Calculated properties

gallium chromium tantalum oxide (GaCrTaO6) in P42nm, (100) slab, 3 O termination above GaCrTa | r2SCAN | tensile surface stress averaged over directions: -1.0 N/m
magnesium aluminum sulfide (Mg2Al2S5) in P-3m1, magnesium vacancy (VMg) | r²SCAN+rVV10 with HSE06 band edges (remark: further charges may be stable) | transition level above valence band (+3/+2): 0.06 eV | transition level below conduction band (+3/+2): 2.88 eV | transition level above valence band (+2/0): 0.57 eV | transition level below conduction band (+2/0): 2.37 eV | transition level above valence band (-1/-2): 1.31 eV | transition level below conduction band (-1/-2): 1.62 eV